Computed values

formula; space group; method; remark; result; observed
Ga₄SnSb₂Se; I4̄2m; r²SCAN+rVV10; -; "energy above hull (E_hull) 47 meV per atom; crystal binding energy relative to isolated atoms 3.21 eV per atom; crystal density 5.44 g/cc; SOC-corrected formation energy -0.225 eV per atom"; -
Cs₂SeOF₄; Cmcm; r²SCAN; -; "energy above hull (E_hull) 0.0 meV per atom; crystal binding energy relative to isolated atoms 3.57 eV per atom; crystal density 4.33 g/cc"; -
RbVSbI₆; P312; r²SCAN+U+rVV10; -; "energy above hull (E_hull) 54 meV per atom; crystal density 4.34 g/cc; SOC-corrected formation energy -0.748 eV per atom"; -
RbAu(IO3)4; C2; r²SCAN; -; "energy above hull (E_hull) 0.0 meV per atom; crystal binding energy relative to isolated atoms 2.86 eV per atom; crystal density 5.42 g/cc; SOC-corrected formation energy -0.449 eV per atom"; -
Ag₂MnSiS₄; I4̄2m; r²SCAN; -; "energy above hull (E_hull) 10 meV per atom; crystal binding energy relative to isolated atoms 3.81 eV per atom; crystal density 4.14 g/cc"; -
Na4Co7O14; P-6; r²SCAN+U; -; "energy above hull (E_hull) 0.0 meV per atom; crystal density 4.59 g/cc"; -
C₁₆H₈I₂N₂O₂; P2₁/c; r²SCAN+rVV10; -; "energy above hull (E_hull) 294 meV per atom; crystal binding energy relative to isolated atoms 5.39 eV per atom; crystal density 2.43 g/cc; SOC-corrected formation energy -0.043 eV per atom"; -
Hg2MoO3(SeO3); Pbcm; r²SCAN; -; "energy above hull (E_hull) 0.0 meV per atom; crystal binding energy relative to isolated atoms 3.82 eV per atom; crystal density 7.07 g/cc; SOC-corrected formation energy -1.203 eV per atom"; -
BaInOsO₆; P312; r²SCAN; -; "energy above hull (E_hull) 75 meV per atom; crystal binding energy relative to isolated atoms 5.04 eV per atom; crystal density 6.24 g/cc; SOC-corrected formation energy -1.751 eV per atom"; -
Li₂CoSnO₄; C2; r²SCAN+U; -; "energy above hull (E_hull) 13 meV per atom; crystal density 5.46 g/cc; SOC-corrected formation energy -1.894 eV per atom"; -
KAgCd₂Br₆; C2/c; r²SCAN+rVV10; -; "energy above hull (E_hull) 93 meV per atom; crystal binding energy relative to isolated atoms 2.60 eV per atom; crystal density 4.31 g/cc"; -
Cs2BaCu2Cl6; C2/m; r²SCAN+rVV10; -; "energy above hull (E_hull) 76 meV per atom; crystal binding energy relative to isolated atoms 3.66 eV per atom; crystal density 3.54 g/cc"; -
Cs₂Sn(NH₂)₆; P3̄; r²SCAN+rVV10; -; "energy above hull (E_hull) 0.0 meV per atom; crystal binding energy relative to isolated atoms 3.34 eV per atom; crystal density 3.52 g/cc; SOC-corrected formation energy -0.398 eV per atom"; -
Na₂PtC₂; P3̄m1; r²SCAN; -; "energy above hull (E_hull) 0.0 meV per atom; crystal binding energy relative to isolated atoms 4.75 eV per atom; crystal density 4.87 g/cc; SOC-corrected formation energy -0.115 eV per atom"; -
Ag2ScO4; C2/c; r²SCAN; -; "energy above hull (E_hull) 98 meV per atom; crystal binding energy relative to isolated atoms 4.40 eV per atom; crystal density 6.67 g/cc"; -
C12H38CuO14S8; P-1; r²SCAN+rVV10; -; "energy above hull (E_hull) 185 meV per atom; crystal binding energy relative to isolated atoms 3.91 eV per atom; crystal density 1.73 g/cc"; -
Ag₂Se; Pnma; r²SCAN; -; "energy above hull (E_hull) 9 meV per atom; crystal binding energy relative to isolated atoms 2.88 eV per atom; crystal density 8.00 g/cc"; Ag2Se (P212121): cohesive energy = 2.91 eV per atom (heats of formation), density = 8 g/cm³
Cs3GeCl6; P21/c; r²SCAN+rVV10; -; "energy above hull (E_hull) 108 meV per atom; crystal binding energy relative to isolated atoms 3.21 eV per atom; crystal density 3.27 g/cc"; -
Na3Nd2YTe6; C2/m; r²SCAN+rVV10; 4f levels left out; "energy above hull (E_hull) 2 meV per atom; crystal density 5.20 g/cc; SOC-corrected formation energy -1.563 eV per atom"; -
TlBiMnCl₆; P3̄1c; r²SCAN+U+rVV10; -; "energy above hull (E_hull) 29 meV per atom; crystal density 4.17 g/cc; SOC-corrected formation energy -1.237 eV per atom"; -
CuC₁₀N₃H₉Cl₂; C2; r²SCAN+rVV10; -; "energy above hull (E_hull) 228 meV per atom; crystal binding energy relative to isolated atoms 4.90 eV per atom; crystal density 1.90 g/cc"; -
C₆H₁₀O₃; P3₂; r²SCAN+rVV10; -; "energy above hull (E_hull) 152 meV per atom; crystal binding energy relative to isolated atoms 4.54 eV per atom; crystal density 1.38 g/cc"; -
CaYAuSe3; Cmcm; r²SCAN; -; "energy above hull (E_hull) 97 meV per atom; crystal binding energy relative to isolated atoms 4.48 eV per atom; crystal density 6.41 g/cc; SOC-corrected formation energy -1.614 eV per atom"; -
K₂CrNp₂S₆; C2/m; r²SCAN+rVV10; -; "energy above hull (E_hull) 70 meV per atom; crystal binding energy relative to isolated atoms 4.72 eV per atom; crystal density 4.58 g/cc; SOC-corrected formation energy -1.619 eV per atom"; -